Compound; Space group; Functional; Volume [Å³/atom]
CsAgTe; P6̄m2; HSE06; 38.2
SmAuBi2; P4/nmm; r2SCAN+rVV10; 26.1